DFT results

formula & space group & case & observed & functional & remark & result \\
\hline
Ta3RuV2N6 & P-6 & - & - & PBEsol+DMFT & - & linear specific heat coefficient γ 22.50 mJ/(mol K²) \\
BaLa(BO3)2 & C2/c & - & - & r2SCAN meta-GGA & - & C$_{V}$,m at 50 K 51 J/(mol K); C$_{V}$,m at 100 K 101 J/(mol K); C$_{V}$,m at 200 K 151 J/(mol K); C$_{V}$,m at 298 K 178 J/(mol K); C$_{V}$,m at 600 K 219 J/(mol K); C$_{V}$,m at 1000 K 237 J/(mol K) \\
TiV$_{3}$CN$_{3}$ & Pm$\bar{3}$m & - & - & PBEsol+DMFT & - & linear specific heat coefficient γ 20.176 mJ/(mol K²) \\
Y$_{3}$RuIn$_{5}$ & P$\bar{6}$2m & - & - & r2SCAN meta-GGA & - & convex hull distance ΔE$_{hull}$ 0.0 meV per atom; cohesive energy of the solid 3.98 eV per atom; density of states at the Fermi level 0.50 per eV per atom; band value of the electronic specific heat coefficient 10.62 mJ/(mol K²); ρ 7.22 g/cm³ \\
B20 CoSi & - & -1% uniaxial strain along [111] & unstrained CoSi (P213): Sommerfeld coefficient = 1.3 mJ/(mol K²) & PBEsol+DMFT & - & linear specific heat coefficient γ 0.958 mJ/(mol K²) \\
WCrMnAl & F$\bar{4}$3m & - & - & r2SCAN meta-GGA & - & convex hull distance ΔE$_{hull}$ 128 meV per atom; cohesive energy of the solid 4.60 eV per atom; density of states at the Fermi level 0.74 per eV per atom; band value of the electronic specific heat coefficient 7.00 mJ/(mol K²); ρ 10.08 g/cm³; ΔE$_{f}$ with SOC -0.026 eV per atom \\
PtNi$_{3}$ & C2/m & (0 1 0) slab, 3.9 Å film & - & PBEsol+DMFT & - & linear specific heat coefficient γ 112.80 mJ/(mol K²) \\
MoCrCo$_{2}$ & Fm$\bar{3}$m & - & - & r2SCAN meta-GGA & - & convex hull distance ΔE$_{hull}$ 117 meV per atom; cohesive energy of the solid 4.53 eV per atom; density of states at the Fermi level 0.70 per eV per atom; band value of the electronic specific heat coefficient 6.64 mJ/(mol K²); ρ 8.74 g/cm³ \\
KPrPdO$_{3}$ & C2/m & - & - & r2SCAN meta-GGA & - & C$_{V}$,m at 50 K 28.2 J/(mol K); C$_{V}$,m at 100 K 67.8 J/(mol K); C$_{V}$,m at 200 K 109.8 J/(mol K); C$_{V}$,m at 298 K 127.2 J/(mol K); C$_{V}$,m at 600 K 142.8 J/(mol K); C$_{V}$,m at 1000 K 147.0 J/(mol K) \\
Sc$_{2}$Ti$_{4}$N$_{3}$S$_{3}$ & C2/c & - & - & r2SCAN meta-GGA & - & convex hull distance ΔE$_{hull}$ 111 meV per atom; cohesive energy of the solid 6.04 eV per atom; density of states at the Fermi level 0.43 per eV per atom; band value of the electronic specific heat coefficient 12.1 mJ/(mol K²); ρ 4.53 g/cm³ \\
Ni9InSb2 & P-3m1 & - & - & PBEsol+DMFT & - & linear specific heat coefficient γ 15.10 mJ/(mol K²) \\
ordered AgSe$_{0.5}$S$_{1.5}$ & Cc & - & - & r2SCAN meta-GGA & - & C$_{V}$,m at 50 K 30.3 J/(mol K); C$_{V}$,m at 100 K 48.9 J/(mol K); C$_{V}$,m at 200 K 64.8 J/(mol K); C$_{V}$,m at 298 K 69.9 J/(mol K); C$_{V}$,m at 600 K 73.5 J/(mol K); C$_{V}$,m at 1000 K 74.4 J/(mol K) \\
GdCoGa$_{2}$ & Cmmm & - & - & PBEsol+DMFT & - & linear specific heat coefficient γ 9.132 mJ/(mol K²) \\
Ca$_{2}$YSbO$_{6}$ & R$\bar{3}$ & - & - & r2SCAN meta-GGA & - & C$_{V}$,m at 50 K 29 J/(mol K); C$_{V}$,m at 100 K 85 J/(mol K); C$_{V}$,m at 200 K 160 J/(mol K); C$_{V}$,m at 298 K 197 J/(mol K); C$_{V}$,m at 600 K 233 J/(mol K); C$_{V}$,m at 1000 K 243 J/(mol K) \\
non-crystalline In$_{0.66}$Al$_{0.16}$Ga$_{0.11}$Sn$_{0.07}$O$_{x}$ & - & - & - & r²SCAN+rVV10 & a learned potential made the glass & vibrational entropy at 300 K 2.50 k_B per atom; zero-point energy (ZPE) 66.5 meV per atom \\
full-Heusler Ru$_{2}$TiSn & - & - & - & r²SCAN+rVV10, harmonic & - & upper-to-lower edge frequency ratio of the lowest phonon band gap (r2SCAN, 1 if no gap) 1; ZPVE (r²SCAN) 36.9 meV per atom; lattice vibrational entropy (r2SCAN, T = 298 K) 112.8 J/(mol K) \\